Simulation summary

rock-salt gallium phosphide (Fm-3m); r2SCAN meta-GGA; net magnetic moment per formula unit: 0.00 μB
Au7Co (Fm-3m); HLE17 (remark: not the ground state); net magnetic moment per formula unit: 1.74 μB